First-principles data

Compound  Space group  Theory  Result
Na7AsTe2  I4/mmm, tetragonal  r2SCAN  cell volume V 562.2 Å³; number of formula units Z 2
Y4Al3GaO12  P-1, triclinic  HSE06  unit-cell volume 206.8 Å³; number of formula units Z 1; volume per atom 10.34 Å³
RbTl2CeI8  P-1, triclinic  r2SCAN+rVV10  volume of the conventional unit cell (Z = 1) 498.2 Å³; volume per atom 41.52 Å³
ordered ZrSe0.5Te1.5  P3m1, trigonal  optB88-vdW  cell volume V (6 atoms) 184.2 Å³
Rb3K2CuP2  R-3m  HISS  unit cell volume (hexagonal axes, 24 atoms) 743.1 Å³; volume per atom 30.96 Å³
Ti2Mn3Fe  P6_3/mmc, hexagonal  r2SCAN  unit cell volume 158.2 Å³; number of formula units Z 2
Ge-IV  -  PBEsol  unit cell volume 335.4 Å³; number of atoms in the cell 16
TiMo  Pmmn, orthorhombic  r2SCAN  unit cell volume (Z = 4) 128.7 Å³
antifluorite K2Te  -  PBEsol+D3(BJ)  cell volume (Z = 4) 492.6 Å³; volume per atom 41.05 Å³
Rb3LiV2F9  C2/m, monoclinic  r2SCAN+U  volume of the unit cell (Z = 2) 419.4 Å³; volume per atom 13.98 Å³
Hf3N2  I4/mmm, tetragonal  r2SCAN  unit cell volume (10 atoms) 138.4 Å³; volume per atom 13.84 Å³
ordered Ga1.5Al0.5NAs  Pm, monoclinic  PBEsol  conventional cell volume 129.0 Å³; number of atoms in the cell 8
Ge2Sb2Se5  P-3m1, trigonal  rev-vdW-DF2  unit cell volume (Z = 2) 455.1 Å³
LaPd2SiP  I4mm  r2SCAN  unit-cell volume 179.4 Å³; number of formula units Z 2; volume per atom 17.94 Å³
Ni3Al  Pmmn, orthorhombic  EAM (force field)  volume of the conventional unit cell 96.94 Å³; number of atoms in the cell 8; volume per atom 12.12 Å³
LaNi2GeSb  P4/nmm  PET-OMat-S (machine-learned potential)  unit cell volume (10 atoms) 187.8 Å³
TiAl3-type TaPd3  -  HSEsol  volume of the conventional unit cell (8 atoms) 117.8 Å³
TaVN2  P4/mmm, tetragonal  PET-OMAD-S (machine-learned potential)  unit cell volume (4 atoms) 38.21 Å³
PtNi4  I4/m, tetragonal  PBEsol  cell volume (10 atoms) 114.1 Å³
NaRuFeP2  I-4m2  MS-B86bl  unit cell volume 145.6 Å³; number of formula units Z 2
chalcopyrite CuGaSe2  -  r2SCAN  unit cell volume 349.0 Å³; number of formula units Z 4; volume per atom 21.81 Å³
C15 ScAl2  Fd-3m, cubic  PBE  unit cell volume (Z = 8) 436.8 Å³; volume per atom 18.20 Å³
Ba3Sr3Ir3Al2Ga  Cm  PBEsol  unit cell volume 804.9 Å³; number of formula units Z 2
NbMnC2  P-6m2, hexagonal  PBE  volume of the conventional unit cell (4 atoms) 39.16 Å³